| Formula | Symmetry | Case | Functional | Remark | Result |
|---|---|---|---|---|---|
| MgTi2Sn | P4/mmm | - | PET-MAD-S 1.6 (machine-learned potential) | - | frequency of the lowest Γ-point optical mode (negative values denote imaginary frequencies) 165.3 1/cm |
| FeIr6Zn | P4/mmm | - | r2SCAN+SOC | - | magnetic anisotropy constant K 4.46 MJ/m³; E$_{MCA}$ 3.1 meV per magnetic atom |
| C14 zirconium dialuminide | P6$_3$/mmc | - | r²SCAN | - | B$_0$ 122 GPa |
| TaTiCrRu | P4mm | - | BEEF-vdW | - | mean atomic volume 15 A^3/atom |
| WAl$_6$Ge | Pm-3 | - | r²SCAN | - | average W Bader charge -2.92 e; average Ge Bader charge -1.71 e |
| Nb$_4$CrSi$_3$ | I4/mcm | - | r²SCAN | without LO-TO splitting | ω$_{max}$(Γ) 470 1/cm |
| CaLaN | P4/nmm | - | r2SCAN+rVV10 | - | plasma frequency ω$_p$ 3.02 eV; root-mean-square Fermi velocity 4.49 ×10⁵ m/s; resistivity–mean free path product (ρλ) 25.9 ×10⁻¹⁶ Ω m²; ω$_p$,min 1.42 eV; ω$_p$,max 3.56 eV; resistivity × MFP along the best axis 18.7 ×10⁻¹⁶ Ω m² |
| monoclinic Y$_4$Al$_2$O$_9$ | - | O-site N, Wyckoff 4e, x = 0.11, y = 0.74, z = 0.54 | r2SCAN with HSE06 band edges | - | emission linewidth at room temperature for electron capture by the 0 charge state 0.75 eV |
| C$_6$H$_8$Cu$_2$Mo$_3$N$_6$O$_{10}$ | P-1 | - | r2SCAN+SOC | - | spin-splitting energy ΔE (VB) 0.00 meV; valence-band spin-splitting coefficient α 0.00 eV Å; conduction-band spin splitting 0.00 meV; conduction band spin splitting parameter α$_c$ 0.00 eV Å |
| Zr$_3$Ag$_5$ | P4/mmm | - | GGA-PBEsol | - | N(E) within ~0.2 eV of E$_F$ 0.531 states/eV per atom; G$_H$ 37.52 GPa; Young's modulus (Voigt–Reuss–Hill average) 101.2 GPa; c$_{11}$ 136.6 GPa; c$_{12}$ 101.0 GPa; c$_{13}$ 102.2 GPa |
| Ba3In | P63/mmc | - | r²SCAN | - | DOS at the Fermi level 0.43 per eV per atom |
| Pd$_9$In$_2$Sn | P4/mmm | 119Sn Mössbauer resonance | r²SCAN | - | δ$_{IS}$ (Sn, rel. to CaSnO$_3$ or SnO$_2$) 1.66 mm/s; quadrupolar splitting for Sn 0.06 mm/s; zz component of the Sn electric-field-gradient tensor in its principal axis system -0.69 ×10²¹ V/m²; (V$_{xx}$ − V$_{yy}$)/V$_{zz}$ at the Sn site 0.00 |